La$_2$Ba$_2$Se$_5$ (Cmce, no. 64) by r2SCAN → total magnetic moment 0.00 μB per formula unit
FePd (R$\bar{3}$m, no. 166) by WC → total magnetic moment 3.13 μB per formula unit